DFT results

formula & symmetry & functional & remark & magnetic moment [μB per formula unit] \\
\hline
Au$_{2}$CoSn & F$\bar{4}$3m, No. 216 & PBEsol+SOC & another spin order may be lower & 1.32 \\